Simulation summary

| Crystal | Space group | System | Theory | Remark | Result | observed |
|---|---|---|---|---|---|---|
| cubic TbHg | Pm3̄m, no. 221 | - | r²SCAN | - | ħω_ph at 50% of cumulative ρ(77 K) 5.7 meV | - |
| orthorhombic CaAuIn | Pnma, no. 62 | (100) face, Ca termination above In | r²SCAN | - | surface energy γ 0.90 J/m2 | - |
| GaNbF6 | P312 | - | r²SCAN | signs depend on the cell's orientation | NLO coefficient d22 -1.98 pm/V | - |
| monoclinic TiNb₂C₃ | C2/c, no. 15 | - | r²SCAN | - | E_f -0.78 eV per atom | - |
| triclinic LiAgCdGeSe₃Te | P1, no. 1 | - | r²SCAN | - | cell volume per atom 26.9 A^3/atom | - |
| WGe2 | Pnma | at 600 K | r²SCAN | - | frequency at 50% cumulative lattice thermal conductivity 90 cm^-1; frequency at 90% cumulative lattice thermal conductivity 172 cm^-1 | - |
| cubic InP(110)/cubic PbS(110) heterojunction, coincidence cell 2 | - | - | r2SCAN+rVV10 with HSE06 band edges | - | valence-band offset (InP minus PbS) -0.304 eV; conduction-band offset (InP minus PbS) 0.635 eV | - |
| tetragonal stannous sulfide | P4/nmm, no. 129 | - | r2SCAN+rVV10 | - | effective mass of holes in the a–b plane 1.2 m_e; c-axis hole effective mass 0.31 m_e | SnS (orthorhombic, Pnma): hole mass = 0.2 m_e (single crystal, in the basal plane, infrared free-carrier reflection), hole mass = 0.95 m_e (density-of-states) |